DFT results

Formula  Symmetry  Case  Method  Remark  Result
Zn<sub>3</sub>Pt<sub>2</sub>Y  Imm2, No. 44  -  hybrid DFT (HSE06)  -  N(E) within ~0.2 eV of E<sub>F</sub> 0.282 states/eV per atom
ZnBaAgO<sub>3</sub>  P-1, No. 2  -  the learned potential PET-MAD, at its own relaxed structure and not DFT's  -  volume after relaxation with a machine learning potential 17.33 Å³ per atom; ML-potential energy of formation for structures optimised with the same potential -1.540 eV/atom; MLIP energy above competing phases (MLIP-relaxed structures) 106 meV atom⁻¹
Zr3Cr2Ga6  Pmmn  -  DFT (r2SCAN)  -  elastic shear modulus 72.8 GPa; Young's modulus E 178 GPa; Poisson's ratio ν 0.22; theoretical density 7.02 g/cc; bulk modulus (K) 107 GPa; A^U 0.07
PdIr<sub>2</sub>Cr  R-3m, No. 166  -  DFT (r2SCAN)  -  nearest-neighbour bond length d(Cr–Ir) 2.59 angstrom; smallest palladium–palladium separation d<sub>min</sub> 2.72 angstrom
Ir<sub>3</sub>Ni<sub>3</sub>Ti<sub>2</sub>  Pmmm, No. 47  -  DFT (r2SCAN)  -  magnetisation μ<sub>0M</sub> 0.10 T; degree of spin polarisation at the Fermi energy -16 %
Y4AsTeSe2  P2/m  -  r2SCAN+rVV10  metallic, and in good metals electrons carry most of the heat  B/G 1.74; longitudinal speed of sound 4.84 km/s; v<sub>t</sub> 2.76 km/s; Debye velocity 3.07 km/s; Debye temperature (Θ<sub>D</sub>) 312 K; minimum phonon thermal conductivity 0.67 W/m·K
β-selenious anhydride  -  +1.6% biaxial strain in the (001) plane, other dimensions held  rVV10  without LO-TO splitting  highest Γ-point phonon frequency 860 1/cm
Ba3YSn2O9  P-3m1  -  DFT (r2SCAN)  -  heat of formation -2.66 eV/atom